Computed values

Within r²SCAN, with a whole hole, triclinic CuO6Y3 (space group P-1) (element: O, hole: whole) is found to have an energy of the first inflection in the oxygen K-edge XANES in the full core-hole (FCH) approximation of 528.3 eV, a position of the first O K-edge XANES peak (full core hole) of 528.67 eV, a X-ray absorption cross section at the first maximum of the oxygen K edge in the full-core-hole approximation of 0.375 Mb and a position of the most intense feature in the oxygen K-edge spectrum calculated with a full 1s hole of 536.4 eV.